CN4Ti2 [P-3m1]
functional: PBEsol
conventional cell volume: 72.38 Å³
number of formula units Z: 1

CsErTe3Zn [Cmcm]
functional: HSEsol
conventional cell volume (Z = 4): 837.4 Å³